Calculated properties

SiO₂ covered by Ru₃W was studied in r2SCAN with HSE06 band edges (remark: a learned potential made the glass; doubtful), where its Φ_Bp equals 5.02 eV.
Within r2SCAN with HSE06 band edges, HfO₂ covered by crystalline Hf₃VC₄, interfacial oxygen 7 nm⁻² (remark: a learned potential made the glass; doubtful) is found to have a Φ_Bp of 4.142 eV.
ZrO₂ covered by largely disordered TiZr was studied in r2SCAN with HSE06 band edges (remark: a learned potential made the glass; doubtful), where its Φ_Bp equals 4.279 eV.
SiO₂ covered by Tc₃Ta was studied in r2SCAN with HSE06 band edges (remark: a learned potential made the glass; doubtful), where its Φ_Bp equals 5.108 eV.
SiO₂ covered by Mo₃Ta was studied in r2SCAN with HSE06 band edges (remark: a learned potential made the glass; doubtful), where its Φ_Bp equals 5.27 eV.
Within r2SCAN with HSE06 band edges, IrPb on amorphous ZrO2 (remark: a learned potential made the glass; doubtful) is found to have a Φ_Bp of 3.798 eV.
ZrO₂ covered by AuTa was studied in r2SCAN with HSE06 band edges (remark: a learned potential made the glass; doubtful), where its Φ_Bp equals 3.778 eV.
Within r2SCAN+rVV10 with HSE06 band edges, I41md NbP(101) on Pna21 BiInO3(010) (remark: this method failed a lab check: a barrier's change between two metals on one substrate) is found to have a Φ_Bp of 2.62 eV.
the interface between BeZrO₃ and 4H-SiC was studied in r2SCAN with hybrid band edges (remark: a learned potential made the glass), where its valence band discontinuity (hole barrier) equals 2.18 eV.
SiO₂ covered by MoW was studied in r2SCAN with HSE06 band edges (remark: a learned potential made the glass; doubtful), where its Φ_Bp equals 5.16 eV.
Within r2SCAN with hybrid band edges, amorphous Ca0.9Al0.1O1.05 on GaN (remark: a learned potential made the glass) is found to have a valence band discontinuity (hole barrier) of 0.879 eV.
Within r2SCAN with HSE06 band edges, HfO₂ covered by In₃Si (remark: a learned potential made the glass; doubtful) is found to have a Φ_Bp of 3.905 eV.